tetragonal Pb₄SnSe₅ (I4/m) | r2SCAN+rVV10 | unit-cell volume: 570.6 Å³ | number of atoms in the cell: 20
yttrium hypocarbide electride (R3̄m) | LDA | unit-cell volume (hexagonal axes): 194.8 Å³ | number of formula units Z: 3 | volume per atom: 21.65 Å³